formula & space group & functional & result \\
\hline
Ni$_2$ScLaAs$_2$ & P$\bar{3}$m1 & r²SCAN & distance to the convex hull 47 meV per atom; crystal binding energy relative to isolated atoms 4.95 eV/atom; Fermi-level density of states 0.28 per eV per atom; bare electronic specific heat coefficient γ 3.90 mJ/(mol K²); crystallographic density D$_x$ 6.95 g/cc \\
Co3O2(TeO3) & P-1 & PET-OMat, harmonic, on a structure that the potential relaxed and DFT didn't & upper-to-lower edge frequency ratio of the lowest phonon band gap (machine-learning potential, 1 if no gap) 1.02; MLIP zero-point energy E$_{ZPE}$ 54.2 meV per atom; MLIP vibrational entropy S$_{vib}$ at 298 K 210.6 J/(mol K) \\
In4Sb3As & P-43m & r2SCAN+rVV10 & lattice vibrational entropy at 50 K 64.0 J/(mol K); lattice vibrational entropy at 100 K 147.2 J/(mol K); lattice vibrational entropy at 200 K 264.8 J/(mol K); lattice vibrational entropy at 298 K 340.0 J/(mol K); lattice vibrational entropy at 600 K 476.8 J/(mol K); lattice vibrational entropy at 1000 K 578.4 J/(mol K) \\
Pd$_3$Zr$_3$Mg$_2$ & P6$_3$/mcm & r²SCAN & distance to the convex hull 2 meV per atom; crystal binding energy relative to isolated atoms 4.66 eV/atom; Fermi-level density of states 1.02 per eV per atom; bare electronic specific heat coefficient γ 19.12 mJ/(mol K²); crystallographic density D$_x$ 7.07 g/cc \\